DFT results

r2SCAN gives tetragonal TlSe in I4/mcm a cell volume (16 atoms) of 470.2 Å³.